{"formula": "Na7O6P", "sg": "Ibam", "xc": "r²SCAN", "electron mass (along c) [m_e]": 0.43, "electron mass (along b) [m_e]": 0.48, "electron mass (along a) [m_e]": 0.49}
{"formula": "CaCl2N2Sr3", "sg": "Cm", "xc": "r²SCAN", "electron mass (along b) [m_e]": 0.55, "electron mass (at 6° from [10−1]) [m_e]": 0.56, "electron mass (at 29° from the normal to the ab plane) [m_e]": 0.61}
{"formula": "K2Nd2IrO7", "sg": "R-3c", "xc": "r²SCAN", "electron mass (in the ab plane) [m_e]": 3.7, "electron mass (along c) [m_e]": 24}
{"formula": "VPO4·2H2O", "sg": "P21/c", "xc": "r2SCAN+U", "electron mass (at 5° from c) [m_e]": 6.2, "electron mass (along b) [m_e]": 7.1, "electron mass (at 5° from the normal to the bc plane) [m_e]": 17}
{"formula": "B12H12Th", "sg": "Cc", "xc": "r²SCAN", "electron mass (at 27° from the normal to the bc plane) [m_e]": 3.7, "electron mass (along b) [m_e]": 4.1, "electron mass (at 7° from [10−1]) [m_e]": 6.5}
{"formula": "Li2Co3MnO8", "sg": "C2/m", "xc": "r2SCAN+U", "electron mass (at 18° from the normal to the ab plane) [m_e]": 4.8, "electron mass (along b) [m_e]": 9.1}
{"formula": "C11H9Cl2NO2", "sg": "P-1", "xc": "r2SCAN+rVV10", "electron mass (at 23° from [110]) [m_e]": 2.5, "electron mass (at 10° from [111]) [m_e]": 4.0, "electron mass (at 16° from [1−10]) [m_e]": 13}
{"formula": "CsRbCdBr4 (cesium rubidium cadmium bromide)", "sg": "P21/m", "xc": "r2SCAN+rVV10", "electron mass (along b) [m_e]": 0.40, "electron mass (at 15° from c) [m_e]": 0.42, "electron mass (at 15° from the normal to the bc plane) [m_e]": 0.47}
{"formula": "K2Na3TlCl6", "sg": "C2/m", "xc": "r2SCAN+rVV10", "electron mass (along b) [m_e]": 0.62, "electron mass (along c) [m_e]": 0.72}
{"formula": "KNaCoBr4 (potassium sodium cobalt bromide)", "sg": "P21/m", "xc": "r2SCAN+U+rVV10", "electron mass (at 3° from c) [m_e]": 15}
{"formula": "intermetallic Cs2NaLuBi2", "sg": "Ibam", "xc": "r2SCAN+rVV10", "electron mass (along c) [m_e]": 0.18, "electron mass (along b) [m_e]": 0.27, "electron mass (along a) [m_e]": 0.29}
{"formula": "Sr2MgH6 (strontium magnesium hydride)", "sg": "P-3m1", "xc": "r²SCAN", "electron mass (in the ab plane) [m_e]": 0.40, "electron mass (along c) [m_e]": 0.54}